Calculated properties

Ba2ErRuO6 (space group Fm-3m) was studied in r2SCAN and HSE06, where its frequency of the strongest IR mode equals 536 cm⁻¹, its integrated intensity of the strongest infrared absorption band equals 6604 km/mol, its total IR intensity equals 12705 km/mol and its wavenumber of the highest-lying longitudinal polar phonon equals 718 cm⁻¹.
Ca3Zn2Sn4 (space group C2/m) was studied in r2SCAN meta-GGA, where its CIE L* equals 79, its a* value equals 0.00, its colour coordinate b* equals -3 and its colour coordinate C* (CIELAB) equals 3.
Within r2SCAN meta-GGA, LaPt2Sn (space group P63/mmc) is found to have a volume-normalized absorption cross section of a small nanosphere in water (400–700 nm) of 21 μm²/μm³ and a volume-normalized absorption cross section of a small nanosphere in water (700–1350 nm) of 8.1 μm²/μm³.
Within r2SCAN meta-GGA, Ti3NbRh2 (space group P4/mmm) is found to have a rigidity modulus of 42.7 GPa, a Young modulus of 119 GPa, a Poisson's ratio of 0.39, a density ρ of 7.88 g cm⁻³, a bulk modulus −V(∂P/∂V) of 178 GPa and a universal elastic anisotropy index of 4.7.
Within r2SCAN+U, Fe2Si2O7 (space group P21/c) is found to have a volume per atom of 15 A^3/atom.
Within r2SCAN+rVV10, rhombohedral NaInS2 (10-14) covered by hexagonal HfB2 (11-20) (remark: this method failed a lab check: work of separation) is found to have a work of separation of 1.62 J/m2.
Cu7Au2 (space group P-31m) was studied in EAM (force field), where its isotropic shear modulus μ (Hill approximation) equals 19.03 GPa, its Young's modulus (Voigt–Reuss–Hill average) equals 54.08 GPa, its C11 equals 153.8 GPa, its C12 equals 96.42 GPa, its C13 equals 86.00 GPa and its C33 equals 178.6 GPa.
Within r2SCAN and r2SCAN+rVV10, zinc-blende ZnTe is found to have a high-frequency dielectric constant of 7.83, a phonon contribution to the static permittivity of 2.48, a RI of 2.80, a refractive index anisotropy (Δn) of 0.000, a reflectance R (hν < E_g) of 0.224 and a clamped-ion polarisability of 9.33 Å³ per formula unit. In the lab, ZnTe (F-43m) shows an electronic permittivity of 7.28 (300 K) and a refractive index of 2.79 (at 1000 nm, 298 K).
Within HSE06 hybrid DFT, orthorhombic barium germanate(100) (Ge-terminated, with Ba2O6 beneath, from the bulk band edges) is found to have an E_vac − E_VBM of 7.0 eV.
Within r2SCAN meta-GGA, LaAuAl2 (space group Cmcm) is found to have an average net Bader charge per La atom of 1.35 e, an average net Bader charge per Au atom of -2.51 e and an average net Bader charge per Al atom of 0.58 e.
Within r2SCAN meta-GGA, strontium peroxide (space group C2/c) is found to have a vibrational free energy F_vib at T = 50 K of 54 meV/atom, a vibrational free energy F_vib at T = 100 K of 52 meV/atom, a vibrational free energy F_vib at T = 200 K of 39 meV/atom, a vibrational free energy F_vib at T = 298 K of 18 meV/atom, a vibrational free energy F_vib at T = 600 K of -86 meV/atom and a vibrational free energy F_vib at T = 1000 K of -281 meV/atom.
Within r2SCAN meta-GGA, Ba2InGa3Ge4 (space group P-4m2) is found to have a partial DOS of Ge 4p states at E_F per eV and Ge atom of 0.26.